Nb3Mo3Pt2 (space group R32) by SevenNet-l3i5 (machine-learned potential) => lowest optical phonon at the zone centre (negative if imaginary) 75.12 cm⁻¹
Cd4Zn2Se5Te (space group P3m1, trigonal), external pressure of 0.5 GPa by PBEsol => lowest optical phonon at the zone centre (negative if imaginary) 21.10 cm⁻¹
LaH2I (space group P-3m1, trigonal), [11-20], [0001] shear strain component = +5.4% by LDA => lowest optical phonon at the zone centre (negative if imaginary) 30.59 cm⁻¹
LuSnSbO6 (space group P312) by SevenNet-0 (machine-learned potential) => lowest optical phonon at the zone centre (negative if imaginary) 105.3 cm⁻¹
Ca2Ni3Au (space group R-3m) by PET-OMat-S (machine-learned potential) => lowest optical phonon at the zone centre (negative if imaginary) 105.2 cm⁻¹
SrP (space group P-6m2, hexagonal) by r2SCAN => lowest optical phonon at the zone centre (negative if imaginary) 114.8 cm⁻¹, mean lattice thermal conductivity at 300 K 4.770 W/(m K), lattice thermal conductivity across the c axis at 300 K 5.001 W/(m K), lattice thermal conductivity along the c axis at 300 K 4.308 W/(m K), mean lattice thermal conductivity at 300 K with a single isotope of each element 4.793 W/(m K)
ordered Mg0.2Hg0.8S0.8Se0.2 (space group R3m, rhombohedral), biaxially strained by +0.8% in the (0001) plane by r2SCAN => lowest optical phonon at the zone centre (negative if imaginary) 18.61 cm⁻¹
K2NbRuO6 (space group Fm-3m, cubic) by MACE-MPA-0 (machine-learned potential) => lowest optical phonon at the zone centre (negative if imaginary) 151.6 cm⁻¹
InSbSeTe2 (space group C2/m, monoclinic), +3% uniaxial deformation along [010], cell otherwise fixed by rVV10 => lowest optical phonon at the zone centre (negative if imaginary) 35.24 cm⁻¹
Ru2Pt3 (space group R-3m, rhombohedral), biaxially strained by +1.6% in the (0001) plane by r2SCAN => lowest optical phonon at the zone centre (negative if imaginary) 52.72 cm⁻¹
NaBeAs (space group P4/nmm, tetragonal) by PET-OMat-S (machine-learned potential) => lowest optical phonon at the zone centre (negative if imaginary) 100.6 cm⁻¹
Fe3RhSi4 (space group R3, rhombohedral) by PBEsol => lowest optical phonon at the zone centre (negative if imaginary) 175.7 cm⁻¹